## K2CuBr3 (No. 62)
r²SCAN+rVV10 and r²SCAN results
Fröhlich coupling constant α for electrons: 2.19
stabilisation energy of the electron polaron: 46 meV
electron polaron effective mass: 0.53 m₀
averaged LO-phonon energy ELO: 20 meV

## LaAlO3 (No. 74)
DFT-r2SCAN results
Fröhlich coupling constant α for electrons: 2.17
stabilisation energy of the electron polaron: 156 meV
electron polaron effective mass: 0.98 m₀
averaged LO-phonon energy ELO: 70 meV

## BaCaAuBi (F-43m)
r²SCAN+rVV10 and r²SCAN results
Fröhlich coupling constant α for electrons: 0.249
stabilisation energy of the electron polaron: 3.7 meV
electron polaron effective mass: 0.15 m₀
hole polaron coupling constant (Froehlich alpha): 0.331
E_bind of the hole polaron: 5.0 meV
hole-polaron mass m_pol: 0.31 m₀

## Cu2ZrSeS2 (No. 12)
DFT-r2SCAN results
Fröhlich coupling constant α for electrons: 0.717
stabilisation energy of the electron polaron: 20 meV
electron polaron effective mass: 0.92 m₀
hole polaron coupling constant (Froehlich alpha): 0.607
E_bind of the hole polaron: 17 meV
hole-polaron mass m_pol: 0.65 m₀

## Li6Si2O7 (No. 113)
DFT-r2SCAN results
Fröhlich coupling constant α for electrons: 2.78
stabilisation energy of the electron polaron: 233 meV
electron polaron effective mass: 1.2 m₀
averaged LO-phonon energy ELO: 81 meV

## Zn2SiO4 phase III
DFT-r2SCAN results
Fröhlich coupling constant α for electrons: 1.65
stabilisation energy of the electron polaron: 110 meV
electron polaron effective mass: 0.51 m₀
hole polaron coupling constant (Froehlich alpha): 3.78
E_bind of the hole polaron: 262 meV
hole-polaron mass m_pol: 5.1 m₀

## CaCu2O4 (No. 88)
DFT-r2SCAN results
Fröhlich coupling constant α for electrons: 1.11
stabilisation energy of the electron polaron: 55 meV
electron polaron effective mass: 3.4 m₀
hole polaron coupling constant (Froehlich alpha): 1.60
E_bind of the hole polaron: 80 meV
hole-polaron mass m_pol: 7.8 m₀

## Cu2As4S3Cl2 (No. 11)
r²SCAN+rVV10 and r²SCAN results
Fröhlich coupling constant α for electrons: 1.18
stabilisation energy of the electron polaron: 25 meV
electron polaron effective mass: 1.6 m₀
hole polaron coupling constant (Froehlich alpha): 2.12
E_bind of the hole polaron: 46 meV
hole-polaron mass m_pol: 6.4 m₀

## CuAu-ordered CuInS2
DFT-r2SCAN results
Fröhlich coupling constant α for electrons: 0.167
stabilisation energy of the electron polaron: 5.6 meV
electron polaron effective mass: 0.085 m₀
hole polaron coupling constant (Froehlich alpha): 0.510
E_bind of the hole polaron: 17 meV
averaged LO-phonon energy ELO: 33 meV

## TlHoS2 (No. 166)
r²SCAN+rVV10 and r²SCAN results
Fröhlich coupling constant α for electrons: 2.45
stabilisation energy of the electron polaron: 72 meV
electron polaron effective mass: 1.8 m₀
hole polaron coupling constant (Froehlich alpha): 1.42
E_bind of the hole polaron: 41 meV
hole-polaron mass m_pol: 0.46 m₀

## BaBiO(BO3) (No. 12)
DFT-r2SCAN results
Fröhlich coupling constant α for electrons: 3.35
stabilisation energy of the electron polaron: 153 meV
electron polaron effective mass: 1.8 m₀
hole polaron coupling constant (Froehlich alpha): 7.52
averaged LO-phonon energy ELO: 43 meV

## Nd(ClO4)3 (P63/m)
DFT-r2SCAN results
Fröhlich coupling constant α for electrons: 4.78
stabilisation energy of the electron polaron: 236 meV
hole polaron coupling constant (Froehlich alpha): 14.9
averaged LO-phonon energy ELO: 46 meV

## α-Ga4GeO8 (No. 12)
DFT-r2SCAN results
Fröhlich coupling constant α for electrons: 1.29
stabilisation energy of the electron polaron: 100 meV
electron polaron effective mass: 0.36 m₀
hole polaron coupling constant (Froehlich alpha): 5.66
averaged LO-phonon energy ELO: 76 meV

## β-Al2TiO5 (No. 63)
DFT-r2SCAN results
Fröhlich coupling constant α for electrons: 3.90
stabilisation energy of the electron polaron: 383 meV
electron polaron effective mass: 7.3 m₀
hole polaron coupling constant (Froehlich alpha): 2.48
E_bind of the hole polaron: 240 meV
hole-polaron mass m_pol: 2.0 m₀

## K2S3O6 (Pnma)
DFT-r2SCAN results
Fröhlich coupling constant α for electrons: 11.6
hole polaron coupling constant (Froehlich alpha): 13.7
averaged LO-phonon energy ELO: 30 meV

## Sr2ScSbO6 (No. 14)
DFT-r2SCAN results
Fröhlich coupling constant α for electrons: 2.42
stabilisation energy of the electron polaron: 165 meV
electron polaron effective mass: 1.0 m₀
averaged LO-phonon energy ELO: 66 meV

## AgMg2InS4 (No. 8)
DFT-r2SCAN results
Fröhlich coupling constant α for electrons: 0.785
stabilisation energy of the electron polaron: 28 meV
electron polaron effective mass: 0.26 m₀
hole polaron coupling constant (Froehlich alpha): 2.08
E_bind of the hole polaron: 75 meV
hole-polaron mass m_pol: 2.0 m₀

## BaPdV2O8 (P-3)
DFT-r2SCAN results
Fröhlich coupling constant α for electrons: 4.47
stabilisation energy of the electron polaron: 230 meV
hole polaron coupling constant (Froehlich alpha): 3.23
E_bind of the hole polaron: 166 meV
hole-polaron mass m_pol: 5.8 m₀
averaged LO-phonon energy ELO: 49 meV

## Ba2MgAsP (No. 36)
r²SCAN+rVV10 and r²SCAN results
Fröhlich coupling constant α for electrons: 1.03
stabilisation energy of the electron polaron: 29 meV
electron polaron effective mass: 0.55 m₀
hole polaron coupling constant (Froehlich alpha): 1.18
E_bind of the hole polaron: 33 meV
hole-polaron mass m_pol: 0.75 m₀

## BaSc2(P2O7)2 (No. 2)
DFT-r2SCAN results
Fröhlich coupling constant α for electrons: 11.2
hole polaron coupling constant (Froehlich alpha): 11.8
averaged LO-phonon energy ELO: 56 meV

## CaZrGe2O7 (No. 5)
DFT-r2SCAN results
Fröhlich coupling constant α for electrons: 2.64
stabilisation energy of the electron polaron: 155 meV
electron polaron effective mass: 0.89 m₀
hole polaron coupling constant (Froehlich alpha): 6.58
averaged LO-phonon energy ELO: 56 meV

## BaSrMgTeO6 (No. 216)
DFT-r2SCAN results
Fröhlich coupling constant α for electrons: 2.21
stabilisation energy of the electron polaron: 126 meV
electron polaron effective mass: 0.59 m₀
hole polaron coupling constant (Froehlich alpha): 4.79
E_bind of the hole polaron: 285 meV
hole-polaron mass m_pol: 7.6 m₀

## YSc3O6 (No. 11)
DFT-r2SCAN results
Fröhlich coupling constant α for electrons: 2.35
stabilisation energy of the electron polaron: 194 meV
electron polaron effective mass: 1.7 m₀
hole polaron coupling constant (Froehlich alpha): 2.86
E_bind of the hole polaron: 239 meV
hole-polaron mass m_pol: 3.2 m₀

## AgGaSiSe4 (No. 82)
r²SCAN+rVV10 and r²SCAN results
Fröhlich coupling constant α for electrons: 0.412
stabilisation energy of the electron polaron: 12 meV
electron polaron effective mass: 0.24 m₀
hole polaron coupling constant (Froehlich alpha): 0.854
E_bind of the hole polaron: 25 meV
hole-polaron mass m_pol: 1.1 m₀

## BiB2O4F (No. 145)
DFT-r2SCAN results
Fröhlich coupling constant α for electrons: 4.55
stabilisation energy of the electron polaron: 282 meV
averaged LO-phonon energy ELO: 58 meV

## K2Na4Be2O5 (No. 136)
DFT-r2SCAN results
Fröhlich coupling constant α for electrons: 2.59
stabilisation energy of the electron polaron: 140 meV
electron polaron effective mass: 0.75 m₀
averaged LO-phonon energy ELO: 52 meV

## MgSc2Te4 (Fd-3m)
r²SCAN+rVV10 and r²SCAN results
Fröhlich coupling constant α for electrons: 0.743
stabilisation energy of the electron polaron: 23 meV
electron polaron effective mass: 0.46 m₀
hole polaron coupling constant (Froehlich alpha): 0.827
E_bind of the hole polaron: 25 meV
hole-polaron mass m_pol: 0.66 m₀

## Cu4TiTe4 (No. 121)
DFT-r2SCAN results
Fröhlich coupling constant α for electrons: 0.125
stabilisation energy of the electron polaron: 2.8 meV
electron polaron effective mass: 0.85 m₀
averaged LO-phonon energy ELO: 22 meV

## Mg2CdSe3 (Cc)
r²SCAN+rVV10 and r²SCAN results
Fröhlich coupling constant α for electrons: 0.664
stabilisation energy of the electron polaron: 22 meV
electron polaron effective mass: 0.22 m₀
hole polaron coupling constant (Froehlich alpha): 1.66
E_bind of the hole polaron: 57 meV

## Tl2Ti4O9 (No. 12)
DFT-r2SCAN results
Fröhlich coupling constant α for electrons: 7.05
hole polaron coupling constant (Froehlich alpha): 7.26
averaged LO-phonon energy ELO: 49 meV

## BaSnV2O8 (No. 12)
DFT-r2SCAN results
Fröhlich coupling constant α for electrons: 7.71
hole polaron coupling constant (Froehlich alpha): 6.86
averaged LO-phonon energy ELO: 39 meV

## BaCuScSe3 (Cmcm)
DFT-r2SCAN results
Fröhlich coupling constant α for electrons: 1.50
stabilisation energy of the electron polaron: 40 meV
electron polaron effective mass: 0.93 m₀
hole polaron coupling constant (Froehlich alpha): 1.35
E_bind of the hole polaron: 36 meV
hole-polaron mass m_pol: 0.68 m₀